Calculated properties

| compound | symmetry | theory | Fröhlich coupling constant α of the more strongly coupled carrier (r2SCAN phonons) |
|---|---|---|---|
| 2H-molybdenum disulphide | P6₃/mmc | r2SCAN's bands and phonons, by Fröhlich's formula | 0.0 |